First-principles data

Calculations on CuIn2 in I4/mcm (on the lattice of AgIn2) with MACE-MPA-0 (machine-learned potential) yield a softest optical mode frequency at q = 0 (negative if unstable) of 34.18 cm^-1.

With PET-MAD-S 1.6 (machine-learned potential), we obtain for TiSiC₂ in P4̄m2 (remark: without LO-TO splitting) a highest-frequency Γ mode without LO–TO splitting of 751 cm^-1.

Calculations on Li₂ZnSb in F4̄3m with r2SCAN+rVV10 yield a spectral width of the hyperbolic region of 0.00 eV, a C* of 18, a CIE 1976 lightness (L*) of 78, a CIE a* of 6, a b* color value (+ yellow, − blue) of 17 and a smallest eigenvalue of the plasma frequency tensor of 5.61 eV.

With r2SCAN with the coupling to phonons, we obtain for Ba₂SrCa in Fm3̄m an electronic specific heat coefficient γ calculated with r2SCAN of 24.99 mJ/(mol K²).

With hybrid DFT (HSE06), we obtain for Li2CuN in Pbcm a theoretical E_g (direct) of 1.39 eV, a calculated density of 3.42 g cm⁻³ and a decomposition energy (negative if stable) of 45 meV per atom.

With PET-OMAD-S (machine-learned potential), we obtain for cubic ReO3 in Pm-3m (-2.25% uniaxial strain along [110]) (remark: without LO-TO splitting) a highest-frequency Γ mode without LO–TO splitting of 750 cm^-1.

Calculations on MgBe₂Cl₆ in C2/c with DFT (r2SCAN) yield a calculated density of 2.26 g cm⁻³, a decomposition energy (negative if stable) of 47 meV per atom and an energy of cohesion of 3.67 eV atom⁻¹.

With DFT (r2SCAN), we obtain for vanadium in Im3̄m (+1.5% uniaxial strain along [001], other dimensions held) (remark: doubtful) a room-temperature resistivity of 31.8 μΩ·cm. Measurements on unstrained V (Im-3m) find a resistivity of 20.1 μΩ cm (298 K).